Simulation summary

orthorhombic Cs2CdSnTeSe3 (Cmm2) / DFT (r2SCAN) / unit cell volume 1146 Å³ / number of atoms in the cell 32 / volume per atom 35.81 Å³
cubic Fr4ClBr3 (Pm-3m) / DFT (PBEsol) / unit cell volume (8 atoms) 384.6 Å³ / volume per atom 48.07 Å³
cubic CaLaPdAg (F-43m) / hybrid DFT (HSE06) / cell volume (16 atoms) 403.7 Å³ / volume per atom 25.23 Å³
MnRhP (P-62m) / hybrid DFT (HSE06) / unit cell volume 124.2 Å³ / number of atoms in the cell 9 / volume per atom 13.80 Å³
Ge7WTe16 (I-4) / r2SCAN+rVV10 / conventional cell volume (48 atoms) 1604 Å³
VPt2Al3 (P-3m1) / DFT (r2SCAN) / volume of the unit cell 1210 Å³ / number of formula units Z 13 / volume per atom 15.51 Å³
monoclinic HfSnSe3S (Cm) / rVV10 / unit cell volume 623.2 Å³ / number of atoms in the cell 24
rhombohedral Y6PoO12 (R-3) / DFT (r2SCAN) / cell volume V (hexagonal axes) 794.6 Å³ / number of atoms in the cell 57
hexagonal ThPtAl (P-62m) / DFT (PBEsol) / unit cell volume 187.4 Å³ / number of formula units Z 3
cubic potassium calcium fluoride (Pm-3m) / MACE-MPA-0+D3(BJ) (machine-learned potential) / conventional cell volume (Z = 1) 88.65 Å³ / volume per atom 17.73 Å³
tetragonal ZrTaC2 (P4/mmm) / optB86b-vdW / cell volume V (4 atoms) 47.73 Å³ / volume per atom 11.93 Å³
Sc8SbAs3Te4 (R-3m) / DFT (r2SCAN) / unit cell volume (hexagonal axes) 1134 Å³ / number of formula units Z 3
monoclinic Na10Ni7Al12O36 (C2/m) / DFT (r2SCAN) / cell volume V 1304 Å³ / number of formula units Z 2
orthorhombic K2EuWO4(PO4) (Ibca) / DFT (r2SCAN) / volume of the conventional unit cell (Z = 8) 1705 Å³ / volume per atom 16.39 Å³
Nb3SeS5 (R3) / rVV10 / cell volume V (hexagonal axes) 550.4 Å³ / number of formula units Z 3
rocksalt hafnium carbide / CHGNet 0.3.0 (machine-learned potential) / unit cell volume (8 atoms) 100.5 Å³ / volume per atom 12.57 Å³